perovskite CaRhO3 (space group Pnma) by DFT-r2SCAN => largest local moment 0.48 μ_B, lowest energy among non-FM spin configurations, referenced to FM 2 meV per magnetic atom